Computed values

* YAuSn in P6_3mc, 119Sn Mössbauer effect: r2SCAN δ(Sn) relative to CaSnO3 or SnO2 1.69 mm/s, electric quadrupole splitting at the tin nucleus -0.72 mm/s, Vzz(Sn) 8.65 ×10²¹ V/m², EFG asymmetry parameter η at the Sn site 0.00